HSE06 run on Mg2GeO4 in Pnma finished: computed Eg = 5.47 eV [observed: Mg2GeO4 (spinel, Fd-3m): optical gap = 5.1 eV (film, spectroscopic ellipsometry)]
r²SCAN+U, scaled to measurement run on CaSnN2 in R-3m finished: Mn²⁺ luminescence energy from r2SCAN+U = 1.72 eV